palmierite-type barium orthovanadate by PBE+U -> unit-cell volume (hexagonal axes) 641.9 Å³, number of formula units Z 3
Cs3Pt2Ge2Br (Cmcm, #63) by r2SCAN+rVV10 -> unit-cell volume (32 atoms) 1155 Å³, volume per atom 36.08 Å³
tungsten manganese boride WMn22B6 (F-43m, #216) by PBE -> unit cell volume (116 atoms) 1170 Å³
intermetallic SrPdIn4 (P2_1/m, #11) by PBEsol (remark: doubtful: it relaxed to a cell whose proportions differ from the given one's by over 8%) -> unit-cell volume (Z = 2) 287.8 Å³
Ruddlesden–Popper Sr3V2O7 (I4/mmm, #139) by PBE -> volume of the conventional unit cell (Z = 2) 303.8 Å³
brookite titanium dioxide by r2SCAN+U -> unit-cell volume 258.5 Å³, number of formula units Z 8
molybdenum manganese iridium silicide MoMnIrSi (Imm2, #44) by r2SCAN+rVV10 (remark: doubtful) -> unit-cell volume (Z = 2) 106.4 Å³
silver lead tin phosphide Ag3Pb2Sn3P6 (I-43m, #217) by r2SCAN -> cell volume V 1331 Å³, number of formula units Z 4, volume per atom 23.76 Å³